DFT results

Cr2SiO4 [Fddd] (transition: Néel) was studied in r2SCAN fit to orders (remark: from a doubtful fit), where its Néel temperature in the mean-field approximation from a fit to the energies of magnetic configurations equals 1682 K, its Curie–Weiss temperature ΘCW from exchange parameters fitted to magnetic orderings equals -1682 K, its spin-wave bandwidth from exchange constants fitted to magnetic orderings equals 151 meV and its spin-wave velocity vsw from exchange constants fitted to different magnetic orders equals 60.9 km/s.